Simulation summary

1. monoclinic In$_{7}$P$_{2}$As$_{3}$Sb$_{2}$ (Cm): PET-OMat-S (machine-learned potential) unit cell volume 854.9 Å³, number of formula units Z 2, volume per atom 30.53 Å³
2. tetragonal Cs$_{2}$NiO$_{2}$ (I4/mmm): r2SCAN unit-cell volume (Z = 2) 262.7 Å³
3. beta-Ge3N4 (P63/m): PBE unit cell volume 180.0 Å³, number of atoms in the cell 14
4. cubic ordered AgBr$_{0.25}$Cl$_{0.75}$ (Pm$\bar{3}$m): SevenNet-0 (machine-learned potential) volume of the conventional unit cell (8 atoms) 183.9 Å³
5. B19 TiPt: LAK unit-cell volume (4 atoms) 63.68 Å³
6. hexagonal AlBN$_{2}$ (P$\bar{6}$m2): rev-vdW-DF2 unit cell volume (Z = 1) 49.42 Å³
7. hexagonal TiP (P6$_{3}$/mmc): r2SCAN cell volume 123.8 Å³, number of formula units Z 4
8. LuIrSi3 (I4mm): PBEsol volume of the unit cell 164.4 Å³, number of formula units Z 2